Calculated properties

compound  space group  system  functional  result
tetragonal InSb3  P4/nmm  -  r²SCAN+rVV10  interband ε2 (3 eV) 15; interband ε2 (5 eV) 5.6
monoclinic NiSb2Se6  C2/m  -  HSE06  calculated band gap 0.00 eV
tetragonal TaAu  P4/nmm  -  TM  volume 17.3 Å³/atom
tetragonal Ti2Mn2Co2GeSi  P-4m2  -  r²SCAN  mean Bader charge (Ti) 1.31 e; mean Bader charge (Mn) -0.25 e; mean Bader charge (Co) -0.70 e; mean Bader charge (Ge) -0.44 e; mean Bader charge (Si) -0.27 e
La3Pd2CuAl3  P-62m  -  r²SCAN  formation energy -0.70 eV/atom
orthorhombic Sr2MnAs2  Ibam  calculated at 300 K  r²SCAN+rVV10  median free path (heat carriers) 25 nm; median speed (heat carriers) 2.2 km/s; median lifetime (heat carriers) 10 ps
tetragonal ScVRu2  P4/mmm  -  r²SCAN  interband ε2 (0.5 eV) 16; interband ε2 (0.75 eV) 19; interband ε2 (1 eV) 27; interband ε2 (1.25 eV) 34; interband ε2 (1.5 eV) 42; interband ε2 (2 eV) 50
orthorhombic V6MoRu5  Cmmm  -  r²SCAN with spin–orbit coupling  magnetic anisotropy constant 0.0080 MJ/m³; magnetic anisotropy energy 0.0014 meV per magnetic atom; spin magnetisation 0.22 T
HfTa2Cu3Zn6  Cmm2  -  PET-OMat-S (machine-learned potential)  lowest optical phonon at the zone centre (negative if imaginary) 68.70 cm⁻¹
orthorhombic Ra2B5O9I  Pnn2  self-trapped electron  r²SCAN  trapping energy 0.52 eV; level below conduction band 1.75 eV; distortion energy 1.23 eV
orthorhombic Sc2Y3AlN6  Cmmm  -  GGA-PBEsol  lowest optical phonon at the zone centre (negative if imaginary) -272.8 cm⁻¹
Ca3Au4In4  Immm  -  r²SCAN  mean Bader basin volume (Ca) 14.9 Å³; mean Bader basin volume (Au) 31.3 Å³; mean Bader basin volume (In) 23.1 Å³
TaNb4Fe  C2/m  -  r²SCAN  mean distance from Ta to its 8 nearest neighbours 2.807 Å; mean distance from Nb to its 8 nearest neighbours 2.816 Å
tetragonal Mg2TeSe  I-42d  -  r²SCAN+rVV10  thermal pressure at 300 K (a) 0.72 MPa/K; thermal pressure at 300 K (b) 0.72 MPa/K; thermal pressure at 300 K (c) 0.73 MPa/K
P63/mmc Zr(10-10) on P63/mmc NiAs(10-11)  -  -  r²SCAN+rVV10  work of separation 4.11 J/m²; shortest distance across 2.43 Å; contact potential -0.950 eV
monoclinic Zr3ZnIn  P2_1/m  -  r²SCAN  elastic constant (C44) 22.4 GPa; elastic constant (C55) 22.7 GPa; elastic constant (C66) 51.1 GPa; elastic constant (C15) -12.0 GPa; elastic constant (C25) 5.6 GPa; elastic constant (C35) 11.0 GPa
Y3Co2Zn9  Immm  -  r²SCAN  volume 17.0 Å³/atom
tetragonal Sc2MgBi  P4/mmm  -  r²SCAN  permittivity at 633 nm (ε1) 2.2; permittivity at 633 nm (ε2) 24
tetragonal Sc8Ag  I4/mmm  -  r²SCAN  states at the Fermi level 1.03 per eV per atom
monoclinic FrBe2F5  C2  -  r²SCAN  formation energy -3.42 eV/atom
Sr2CaWO6  Fm-3m  electrons  r²SCAN with spin–orbit coupling  Seebeck coefficient at 900 K (doping 1e+18 per cm³) -780 μV/K; Seebeck coefficient at 900 K (doping 1e+19 per cm³) -582 μV/K; Seebeck coefficient at 900 K (doping 1e+20 per cm³) -384 μV/K; Seebeck coefficient at 900 K (doping 1e+21 per cm³) -188 μV/K
Y2MgPd2  Immm  -  r²SCAN  formation energy -0.74 eV/atom
wurtsalt ZnZrN2  -  Al incorporated on the Zn sublattice (Al_Zn)  r²SCAN with HSE06 band edges  transition level above valence band (+1/0) 3.19 eV; transition level below conduction band (+1/0) 0.02 eV
rhombohedral HgCdTeS  R3m  -  HSE06+D3  calculated band gap 0.37 eV
gadolinium aluminum garnet (Gd3Al5O12)  -  -  r²SCAN (on a learned potential's structures, which DFT didn't relax again where its forces were small, with any size correction from that potential's own relaxations)  migration barrier for interstitial Cu along the easiest path 0.35 eV
monoclinic CrFe3As3  C2/m  -  r²SCAN+rVV10  volume 15.2 Å³/atom
rhombohedral BaPbTe2  R3m  -  r²SCAN  calculated band gap 1.75 eV
orthorhombic KLi2As  Pmmn  -  r²SCAN  highest phonon frequency 469 cm-1; highest longitudinal phonon frequency at gamma 455 cm-1; mean phonon frequency 219 cm-1; Debye temperature of the mean phonon frequency 420 K; widest phonon gap 39 cm-1; zero point energy 40.8 meV/atom
tetragonal Pd7ZnSb2  I4/mmm  -  r²SCAN  bulk modulus 144 GPa
(110)-oriented α-cobalt sulfate surface  -  top layer O, then S and 2 O, from the bulk band edges  r²SCAN+U  surface ionization energy 9.77 eV
tetragonal InSb2O4Cl  P4/mmm  -  r²SCAN  electron mass (in the ab plane) 0.26 m_e; electron mass (along c) 0.38 m_e
monoclinic boron disulfide  P2_1/c  P incorporated on the S sublattice (P_S), 4e site at (0.39, 0.74, 0.78), most favorable growth conditions for the defect  r²SCAN+rVV10 with HSE06 band edges  formation energy with Fermi level at valence band top (charge +1) 0.90 eV; formation energy with Fermi level at valence band top (charge 0) 1.32 eV; formation energy with Fermi level at valence band top (charge -1) 3.37 eV